DFT results

formula	symmetry	functional	remark	result
GdTeBr	Pmmn	r2SCAN+D3	-	volume of the unit cell 213.2 Å³; number of atoms in the cell 6; volume per atom 35.53 Å³
Sr<sub>2</sub>Mg<sub>3</sub>GaSn<sub>4</sub>	No. 115	r²SCAN	-	volume of the conventional unit cell (10 atoms) 275.9 Å³
NbMoO5	Amm2	PBE	-	unit cell volume (Z = 2) 192.5 Å³; volume per atom 13.75 Å³
SrCa2Au3	P4/mmm	PBEsol	-	unit cell volume (Z = 1) 143.2 Å³; volume per atom 23.87 Å³
MnPbSTe	No. 160	PBE	not the ground state	cell volume (hexagonal axes) 312.9 Å³; number of atoms in the cell 12
CdZnSSe	R3m	PET-MAD-S 1.6 (machine-learned potential)	-	volume of the unit cell (hexagonal axes, 12 atoms) 287.9 Å³
LuInGa	P-6m2	PBEsol	-	volume of the conventional unit cell (3 atoms) 62.91 Å³; volume per atom 20.97 Å³
Ba2InZrO6	P4/mmm	r²SCAN	-	unit cell volume 150.2 Å³; number of atoms in the cell 10
Sr<sub>2</sub>Ca<sub>2</sub>Bi<sub>2</sub>Se	No. 139	PBEsol	-	unit cell volume 487.2 Å³; number of atoms in the cell 14
Mn3NiP2	Pmc21	r²SCAN	-	cell volume V 151.9 Å³; number of formula units Z 2
YSn<sub>2</sub>N<sub>3</sub>	No. 139	r2SCAN+SOC	-	unit cell volume (Z = 2) 173.0 Å³
YZnGa	Imm2	r²SCAN	-	cell volume (12 atoms) 240.7 Å³; volume per atom 20.06 Å³